DFT results

Within r2SCAN, Cs2AgPbBr5Cl [I4mm] is found to have a unit cell volume (Z = 2) of 699.2 Å³.